When InAl2P3 (No. 36) is calculated with DFT-r2SCAN, the formation enthalpy is -0.62 eV per atom. We ran DFT-r2SCAN on YScAg (No. 107) and found that its formation enthalpy is -0.16 eV per atom. When Cs2Au (No. 139) is calculated with r2SCAN+rVV10, the formation enthalpy is -0.22 eV per atom. When NbSn2S3Te2Se (No. 8) is calculated with rVV10, the formation enthalpy is -0.34 eV per atom. We ran DFT-r2SCAN on Y3FeGa3Sn2 (P-62m) and found that its formation enthalpy is -0.56 eV per atom. When Ca4PrO(BO3)3 (No. 8) is calculated with DFT-r2SCAN, the formation enthalpy is -3.20 eV per atom. We ran DFT-HSE06 on Mn4Fe3RuNi4Ga4 (No. 215) (remark: doubtful) and found that its formation enthalpy is -0.22 eV per atom. We ran SCAN+rVV10 on Ta2PdRh3Al2 (No. 107) and found that its formation enthalpy is -0.91 eV per atom. When InGa5BAs7 (No. 160) is calculated with PET-OMAD-S (machine-learned potential), the formation enthalpy is -0.14 eV per atom. When ScHBr2 (P63/mmc) is calculated with MS0 (remark: doubtful: it includes the strain energy of another functional's geometry), the formation enthalpy is -1.51 eV per atom. When SrPt2InSb (No. 11) is calculated with DFT-PBEsol, the formation enthalpy is -0.76 eV per atom. We ran DFT-r2SCAN on CrGe4 (No. 229) and found that its formation enthalpy is 0.29 eV per atom.